| Compound | Space group | Method | Remark | Result |
|---|---|---|---|---|
| SrFeHgGa2 | P4/mmm | PBEsol+SOC | not the ground state; doubtful | density of states N(E) averaged over approximately E$_{F}$ ± 0.2 eV 0.447 states/eV per atom |
| Cu3VTe3Se | R3m | r²SCAN | - | modulus of the vanadium nuclear quadrupole coupling e²Qq/h 0.849 MHz; highest zero-field quadrupole resonance frequency of the V nuclei 0.182 MHz; principal component of the electric field gradient at the tellurium site -4.11 ×10²¹ V/m²; Te quadrupolar asymmetry parameter η$_{Q}$ 0.29; principal component of the electric field gradient at the selenium site -6.00 ×10²¹ V/m²; Se quadrupolar asymmetry parameter η$_{Q}$ 0.00 |